| crystal | symmetry | theory | result |
|---|---|---|---|
| TlPdPaSe3 | Cmcm | r²SCAN + spin-orbit coupling | valence spin splitting 0.00 meV; valence spin splitting coefficient α 0.00 eV Å; conduction spin splitting 0.00 meV; conduction spin splitting coefficient α 0.00 eV Å |
| Ba3Al3P5 | R-3c | r²SCAN + spin-orbit coupling | valence spin splitting 0.00 meV; valence spin splitting coefficient α 0.00 eV Å; conduction spin splitting 0.00 meV; conduction spin splitting coefficient α 0.00 eV Å |
| Na2Rh2ZrO6 | C2/m | r²SCAN + spin-orbit coupling | valence spin splitting 0.00 meV; valence spin splitting coefficient α 0.00 eV Å; conduction spin splitting 0.00 meV; conduction spin splitting coefficient α 0.00 eV Å |
| LiAlSeS | Cc | r²SCAN + spin-orbit coupling | valence spin splitting 5 meV; valence spin splitting coefficient α 0.11 eV Å; conduction spin splitting 0.00 meV |
| Cs4Au2HBr | P2/m | r²SCAN + spin-orbit coupling | valence spin splitting 0.00 meV; valence spin splitting coefficient α 0.00 eV Å; conduction spin splitting 0.00 meV; conduction spin splitting coefficient α 0.00 eV Å |
| Rb3KAs2O5 | Cm | r²SCAN + spin-orbit coupling | valence spin splitting 0.00 meV; conduction spin splitting 18 meV |
| C10H7Br2NO2 | P-1 | r²SCAN + spin-orbit coupling | valence spin splitting 0.00 meV; valence spin splitting coefficient α 0.00 eV Å; conduction spin splitting 0.00 meV; conduction spin splitting coefficient α 0.00 eV Å |
| CsPbSeF | R-3m | r²SCAN + spin-orbit coupling | valence spin splitting 0.00 meV; valence spin splitting coefficient α 0.00 eV Å; conduction spin splitting 0.00 meV; conduction spin splitting coefficient α 0.00 eV Å |
| Sr3As2F | C2/c | r²SCAN + spin-orbit coupling | valence spin splitting 0.00 meV; valence spin splitting coefficient α 0.00 eV Å; conduction spin splitting 0.00 meV; conduction spin splitting coefficient α 0.00 eV Å |
| Na2ZnCl2F2 | C2/m | r²SCAN + spin-orbit coupling | valence spin splitting 0.00 meV; valence spin splitting coefficient α 0.00 eV Å; conduction spin splitting 0.00 meV; conduction spin splitting coefficient α 0.00 eV Å |
| Sr2PaScBi4 | P2/m | r²SCAN + spin-orbit coupling | valence spin splitting 0.00 meV; valence spin splitting coefficient α 0.00 eV Å; conduction spin splitting 0.00 meV; conduction spin splitting coefficient α 0.00 eV Å |
| BaLa2Ti3O10 | Cmcm | r²SCAN + spin-orbit coupling | valence spin splitting 0.00 meV; valence spin splitting coefficient α 0.00 eV Å; conduction spin splitting 0.00 meV; conduction spin splitting coefficient α 0.00 eV Å |
| Sr2NCl | R-3m | r²SCAN + spin-orbit coupling | valence spin splitting 0.00 meV; valence spin splitting coefficient α 0.00 eV Å; conduction spin splitting 0.00 meV; conduction spin splitting coefficient α 0.00 eV Å |
| K2OsO2Br4 | I4/mmm | r²SCAN + spin-orbit coupling | valence spin splitting 0.00 meV; valence spin splitting coefficient α 0.00 eV Å; conduction spin splitting 0.00 meV; conduction spin splitting coefficient α 0.00 eV Å |
| Cu6TaNbS8 | P-4m2 | r²SCAN + spin-orbit coupling | valence spin splitting 0.00 meV; conduction spin splitting 0.00 meV |
| Ti3Pt4Sb4 | I-42m | r²SCAN + spin-orbit coupling | valence spin splitting 0.00 meV; conduction spin splitting 0.00 meV |